First-principles data

Al<sub>3</sub>Ga<sub>4</sub>Ge<sub>16</sub>Sr<sub>3</sub> (P-43n) by r2SCAN meta-GGA → calculated density 4.83 g/cm^3, energy above the lowest-energy combination of other phases 80 meV/atom, cohesive energy E<sub>c</sub> 3.64 eV per atom, density of states at the Fermi level 0.28 per eV per atom
Li2GeOS2 (Cmc21) by r2SCAN meta-GGA → calculated density 2.72 g/cm^3, energy above the lowest-energy combination of other phases 35 meV/atom, cohesive energy E<sub>c</sub> 3.99 eV per atom
LuO<sub>4</sub>W (P-1), non-spin-polarized by r²SCAN+U → calculated density 9.46 g/cm^3
Ta2HfSnSe8 (C2/m) by r²SCAN+D3(BJ) → calculated density 7.237 g/cm^3, mean nearest-neighbour distance 2.604 angstrom, unit-cell edge length a 12.20 angstrom, cell length b 7.400 angstrom, unit cell dimension c 8.877 angstrom, conventional-cell β 132.3 °
RuTaO5 (P2/c) by r²SCAN+rVV10 → calculated density 7.71 g/cm^3, energy above the lowest-energy combination of other phases 22 meV/atom, cohesive energy E<sub>c</sub> 6.26 eV per atom
amorphous Al52Ta18Ti17Si13 oxide by r²SCAN+rVV10 (remark: a learned potential made the glass) → mass density (ρ) 4.35 g/cm^3
MnO<sub>4</sub>Pt (P2<sub>1</sub>/c) by r²SCAN+U → calculated density 8.12 g/cm^3, energy above the lowest-energy combination of other phases 36 meV/atom
AuGaZn (F-43m) by r2SCAN meta-GGA → calculated density 10.01 g/cm^3, energy above the lowest-energy combination of other phases -2 meV/atom, cohesive energy E<sub>c</sub> 2.77 eV per atom, density of states at the Fermi level 0.32 per eV per atom
In<sub>4</sub>La<sub>15</sub>Sn (P4/mmm) by r2SCAN meta-GGA → calculated density 6.77 g/cm^3
Cs<sub>2</sub>F<sub>4</sub>H<sub>2</sub>Sn (I4/mmm) by r²SCAN+rVV10 → calculated density 4.22 g/cm^3, energy above the lowest-energy combination of other phases 58 meV/atom, cohesive energy E<sub>c</sub> 3.58 eV per atom
AgAu<sub>4</sub>Ba<sub>2</sub>Cd<sub>2</sub>Zn (C222) by GGA-PBEsol → calculated density 10.21 g/cm^3, mean nearest-neighbour distance 2.850 angstrom, unit-cell edge length a 6.227 angstrom, cell length b 12.30 angstrom, unit cell dimension c 6.199 angstrom, average distance between Ag and its 8 nearest neighbours 2.987 angstrom
CuLa<sub>2</sub>O<sub>5</sub>Y (P2<sub>1</sub>/m) by r2SCAN meta-GGA → calculated density 5.83 g/cm^3, energy above the lowest-energy combination of other phases 58 meV/atom, cohesive energy E<sub>c</sub> 6.50 eV per atom
Fe5Pd (P4/mmm) by r2SCAN meta-GGA → calculated density 8.63 g/cm^3, energy above the lowest-energy combination of other phases 13 meV/atom, cohesive energy E<sub>c</sub> 4.60 eV per atom, density of states at the Fermi level 0.70 per eV per atom
MgMn<sub>3</sub>Ni<sub>4</sub> (P4/mmm) by r2SCAN meta-GGA → calculated density 6.92 g/cm^3, energy above the lowest-energy combination of other phases 6 meV/atom, cohesive energy E<sub>c</sub> 4.00 eV per atom, density of states at the Fermi level 0.26 per eV per atom
Ca6MoO8 (Fm-3m) by r2SCAN meta-GGA → calculated density 3.64 g/cm^3, energy above the lowest-energy combination of other phases 35 meV/atom, cohesive energy E<sub>c</sub> 5.72 eV per atom
C<sub>4</sub>CaY (I4<sub>1</sub>/amd) by r2SCAN meta-GGA → calculated density 3.36 g/cm^3, energy above the lowest-energy combination of other phases 70 meV/atom, cohesive energy E<sub>c</sub> 6.36 eV per atom, density of states at the Fermi level 0.12 per eV per atom
Ta2V4O9 (P-3c1) by r2SCAN meta-GGA → calculated density 7.16 g/cm^3, energy above the lowest-energy combination of other phases 7 meV/atom, cohesive energy E<sub>c</sub> 6.69 eV per atom
SnY (Cmcm) by r2SCAN meta-GGA → calculated density 6.259 g/cm^3, mean nearest-neighbour distance 3.063 angstrom, unit-cell edge length a 4.497 angstrom, cell length b 11.42 angstrom, unit cell dimension c 4.289 angstrom, average distance between Sn and its 9 nearest neighbours 3.178 angstrom
Au<sub>2</sub>ScTi (Pmm2), superlattice with 1/1 periodicity by GGA-PBEsol → calculated density 11.52 g/cm^3, mean nearest-neighbour distance 2.807 angstrom, unit-cell edge length a 3.077 angstrom, cell length b 4.642 angstrom, unit cell dimension c 4.912 angstrom, average distance between Ti and its 12 nearest neighbours 2.938 angstrom
amorphous Ge10As5Se45Te40 by r²SCAN+rVV10 (remark: a learned potential made the glass) → mass density (ρ) 4.94 g/cm^3
CdZn3O4 (P3m1) by r2SCAN meta-GGA → calculated density 6.02 g/cm^3, energy above the lowest-energy combination of other phases 55 meV/atom, cohesive energy E<sub>c</sub> 3.57 eV per atom
Al<sub>6</sub>Ni<sub>3</sub>Rh (Amm2) by r2SCAN meta-GGA → calculated density 5.707 g/cm^3, mean nearest-neighbour distance 2.488 angstrom, unit-cell edge length a 4.273 angstrom, cell length b 4.272 angstrom, unit cell dimension c 14.05 angstrom, average distance between Ni and its 8 nearest neighbours 2.523 angstrom
AuFeNi<sub>2</sub> (Pmc2<sub>1</sub>) by r2SCAN meta-GGA → calculated density 12.12 g/cm^3, energy above the lowest-energy combination of other phases 47 meV/atom, cohesive energy E<sub>c</sub> 4.39 eV per atom, density of states at the Fermi level 0.39 per eV per atom
TaTe<sub>2</sub>V<sub>3</sub> (C2/m) by GGA-PBEsol → calculated density 9.18 g/cm^3, energy above the lowest-energy combination of other phases 74 meV/atom, density of states at the Fermi level 0.58 per eV per atom
Ba<sub>5</sub>O<sub>12</sub>Ru<sub>3</sub> (Pnma) by r2SCAN meta-GGA → calculated density 6.18 g/cm^3
AgGa2Si2AsP4 (C2) by r2SCAN meta-GGA → calculated density 4.14 g/cm^3, energy above the lowest-energy combination of other phases 36 meV/atom, cohesive energy E<sub>c</sub> 3.69 eV per atom
Cu2BeSnS4 (I-42m) by r2SCAN meta-GGA → calculated density 4.34 g/cm^3, energy above the lowest-energy combination of other phases 26 meV/atom, cohesive energy E<sub>c</sub> 3.93 eV per atom
amorphous Sb27Ge5Te56S12 by r²SCAN+rVV10 (remark: a learned potential made the glass) → mass density (ρ) 5.481 g/cm^3, Young's modulus E 20.070 GPa, mean coordination number (MCN) 2.500, average nearest-neighbor bond length 2.771 angstrom, ΔE<sub>f</sub> -0.017 eV per atom
pyrochlore lutetium stannate by r2SCAN meta-GGA → calculated density 8.47 g/cm^3, energy above the lowest-energy combination of other phases -27 meV/atom, cohesive energy E<sub>c</sub> 5.94 eV per atom
H<sub>4</sub>NbZr (P4/mmm) by r2SCAN meta-GGA → calculated density 6.13 g/cm^3, energy above the lowest-energy combination of other phases 11 meV/atom, cohesive energy E<sub>c</sub> 4.02 eV per atom, density of states at the Fermi level 0.35 per eV per atom
Mn<sub>4</sub>NdO<sub>12</sub>SmSr<sub>2</sub> (Cm) by r2SCAN meta-GGA → calculated density 6.52 g/cm^3, energy above the lowest-energy combination of other phases 9 meV/atom, density of states at the Fermi level 0.13 per eV per atom
Ag3ClI2 (Imm2) by GGA-PBEsol → calculated density 5.498 g/cm^3, mean nearest-neighbour distance 2.648 angstrom, unit-cell edge length a 4.471 angstrom, cell length b 13.41 angstrom, unit cell dimension c 6.174 angstrom, Ag-site bond distance averaged over the first neighbor shell 2.585 angstrom